Simulation summary

A neutral Sc vacancy in ScCu4Sn [F-43m] (Sc-rich) was studied in r2SCAN meta-GGA, where its unrelaxed formation energy equals 0.87 eV and its change of net moment equals 0.0 μB.

Within r2SCAN meta-GGA, monoclinic B3AsO6 [C2] is found to have a strongest infrared line of 1396 cm-1, a strongest infrared line's intensity of 2694 km/mol, a total infrared intensity of 10797 km/mol and a highest polar longitudinal frequency of 1542 cm-1.

a ScSi contact to ZnSe(110) was studied in r²SCAN with HSE06 band edges (remark: this method failed a lab check: a barrier's change between two contacts on one III–V crystal; this method failed a lab check: a barrier's change between two nitrides or other such compounds on Si or Ge), where its electron barrier equals 0.39 eV and its hole barrier equals 1.90 eV.

orthorhombic Au2O3(110) deposited on orthorhombic Sb2S3(101) was studied in r²SCAN+rVV10, where its shortest distance across equals 1.60 Å and its interface dipole equals 0.0780 eV.

tetragonal NaSrRuO4 [I4mm] was studied in r2SCAN meta-GGA, where its distance to the next valence band of its spin equals 0.00 eV.

Within r²SCAN+U, tetragonal Sr2NiO3F [I4mm] is found to have a states at the Fermi level per eV per atom of its element (Sr 4d) of 0.020, a states at the Fermi level per eV per atom of its element (Ni 3d) of 0.31, a states at the Fermi level per eV per atom of its element (O 2p) of 0.41 and a states at the Fermi level per eV per atom of its element (F 2p) of 0.015.

monoclinic C2H3AgClN [P2_1/m] was studied in rVV10, where its lowest optical phonon at the zone centre (negative if imaginary) equals 23.81 cm⁻¹.

Within r²SCAN+D3(BJ), tetragonal InSbS2 [P4/mmm] is found to have an energy of formation of -0.30 eV per atom.